Computed values

SrSnO2 (Pmmn)
functional: r²SCAN+rVV10
average QTAIM atomic volume of Sr: 17.3 Å³
average QTAIM atomic volume of Sn: 29.5 Å³
average QTAIM atomic volume of O: 17.6 Å³

SrGaAs (Pnma)
functional: r²SCAN+rVV10
average QTAIM atomic volume of Sr: 19.6 Å³
average QTAIM atomic volume of Ga: 21.9 Å³
average QTAIM atomic volume of As: 35.3 Å³

Y$_{5}$RhAu$_{2}$ (Pbam, No. 55)
functional: DFT-r2SCAN
average QTAIM atomic volume of Y: 17.7 Å³
average QTAIM atomic volume of Rh: 37.8 Å³
average QTAIM atomic volume of Au: 37.8 Å³

NaTlTiO$_{3}$ (C2/c, No. 15)
functional: DFT-r2SCAN
average QTAIM atomic volume of Na: 7.9 Å³
average QTAIM atomic volume of Tl: 27.5 Å³
average QTAIM atomic volume of Ti: 7.5 Å³
average QTAIM atomic volume of O: 15.2 Å³

BaLaAuTe3 (P21/m)
functional: r²SCAN+rVV10
average QTAIM atomic volume of Ba: 28.6 Å³
average QTAIM atomic volume of La: 23.0 Å³
average QTAIM atomic volume of Au: 25.6 Å³
average QTAIM atomic volume of Te: 44.1 Å³

La8CoNiRh2 (Cmmm)
functional: DFT-r2SCAN
average QTAIM atomic volume of La: 32.2 Å³
average QTAIM atomic volume of Co: 29.5 Å³
average QTAIM atomic volume of Ni: 31.2 Å³
average QTAIM atomic volume of Rh: 35.4 Å³

C$_{11}$H$_{11}$N$_{3}$O (P$\bar{1}$, No. 2)
functional: r²SCAN+rVV10
average QTAIM atomic volume of C: 10.3 Å³
average QTAIM atomic volume of H: 5.6 Å³
average QTAIM atomic volume of O: 17.8 Å³
average QTAIM atomic volume of N: 13.4 Å³

Cu6As (R-3m)
functional: DFT-r2SCAN
average QTAIM atomic volume of Cu: 11.5 Å³
average QTAIM atomic volume of As: 16.6 Å³

KInS2 (C2/c)
functional: r²SCAN+rVV10
average QTAIM atomic volume of K: 21.7 Å³
average QTAIM atomic volume of In: 18.7 Å³
average QTAIM atomic volume of S: 35.3 Å³

KCu(SO4)2 (P-1)
functional: DFT-r2SCAN
average QTAIM atomic volume of K: 20.1 Å³
average QTAIM atomic volume of Cu: 9.4 Å³
average QTAIM atomic volume of S: 3.6 Å³
average QTAIM atomic volume of O: 15.5 Å³

Sn4AsSe7 (Cm)
functional: r²SCAN+rVV10
average QTAIM atomic volume of Sn: 21.6 Å³
average QTAIM atomic volume of As: 18.8 Å³
average QTAIM atomic volume of Se: 29.7 Å³

K$_{2}$PdBr$_{4}$ (P4/mmm, No. 123)
functional: r²SCAN+rVV10
average QTAIM atomic volume of K: 21.1 Å³
average QTAIM atomic volume of Pd: 22.9 Å³
average QTAIM atomic volume of Br: 37.3 Å³